First-principles data

Calculations on CsCuO (space group Cmcm) with PBEsol with ACBN0's U's yield a mean Hubbard parameter U for the p states of the most electronegative anion (ACBN0) of 2.8 eV.